[r2SCAN+rVV10] CsRb₃Cu₂As₂ in Pm, #6: per-atom electron population of the occupied Cs(5p) states = 5.9, occupied Cs 5p band centre relative to the VBM = -9.83 eV, per-atom electron population of the occupied Rb(4p) states = 6.0, occupied Rb 4p band centre relative to the VBM = -12.47 eV, per-atom electron population of the occupied Cu(3d) states = 9.8, occupied Cu 3d band centre relative to the VBM = -2.05 eV
[r²SCAN] Tl₂B₄O₅(OH)₄·H₂O in P-1, #2: per-atom electron population of the occupied B(2p) states = 1.1, occupied B 2p band centre relative to the VBM = -5.12 eV, per-atom electron population of the occupied O(2p) states = 4.9, occupied O 2p band centre relative to the VBM = -3.26 eV